Compound	Space group	System	Theory	Result
Mg2Pt3As	R-3m	-	HSE	density of states N(E) averaged over approximately E_F ± 0.2 eV 0.293 states/eV per atom
Cu2Zn3O5	R3m	on the lattice of Cd2Zn3O5	HSEsol	density of states N(E) averaged over approximately E_F ± 0.2 eV 0.272 states/eV per atom
Ge2Si	P-62m	-	DFT-LDA	density of states N(E) averaged over approximately E_F ± 0.2 eV 0.427 states/eV per atom
YZnSn2	P4/nmm	-1% biaxial strain in the (001) plane	HSE	density of states N(E) averaged over approximately E_F ± 0.2 eV 0.366 states/eV per atom; energy relative to the unstrained structure 1.622 meV per atom; mean in-plane stress (negative in compression) -1.179 GPa
IrRh7	Fm-3m	-	LDA (VWN)	density of states N(E) averaged over approximately E_F ± 0.2 eV 1.313 states/eV per atom
Mg4Pt2GaSi	P-6m2	-	HISS	density of states N(E) averaged over approximately E_F ± 0.2 eV 0.129 states/eV per atom
TiNi4Pt	F-43m	-	r²SCAN	density of states N(E) averaged over approximately E_F ± 0.2 eV 0.921 states/eV per atom
InGa4As2Sb3	R3m	-0.75% uniaxial strain along [0001]	r2SCAN+SOC	density of states N(E) averaged over approximately E_F ± 0.2 eV 0.017 states/eV per atom
NbRh3	Pm-3m	(311) surface, 3.5 Å film	HSE	density of states N(E) averaged over approximately E_F ± 0.2 eV 0.742 states/eV per atom
InB2Sb3	Imm2	-	GGA-PBEsol	density of states N(E) averaged over approximately E_F ± 0.2 eV 0.129 states/eV per atom
Ti4Co3Cu	Pmmm	+4.5% shear strain between [100] and [010]	vdW-DF2	density of states N(E) averaged over approximately E_F ± 0.2 eV 1.008 states/eV per atom; spin polarization ratio near the Fermi energy 33.84 %; maximum spin magnetic moment on a single atom 0.818 Bohr magnetons
La2PtS	R-3m	-	HSE	density of states N(E) averaged over approximately E_F ± 0.2 eV 0.555 states/eV per atom; ⟨v_F⟩ 2.797 10⁵ m/s
Ti4AlC2Se	P-6m2	-	AM05	density of states N(E) averaged over approximately E_F ± 0.2 eV 0.256 states/eV per atom
Ba2Al7Sn	P-4m2	on the lattice of Ba2Ga7Sn	DFT-LDA	density of states N(E) averaged over approximately E_F ± 0.2 eV 0.298 states/eV per atom
Pd2CuSn	Fm-3m	-	AM05	density of states N(E) averaged over approximately E_F ± 0.2 eV 0.398 states/eV per atom; ⟨v_F⟩ 8.864 10⁵ m/s
SnNi3S4	P-43m	-	r²SCAN	density of states N(E) averaged over approximately E_F ± 0.2 eV 0.871 states/eV per atom; Hill-averaged shear modulus G_H 24.70 GPa; modulus of elasticity (Hill average) 64.32 GPa; second-order elastic constant C11 92.96 GPa; second-order elastic constant C12 34.71 GPa; second-order elastic constant C44 22.13 GPa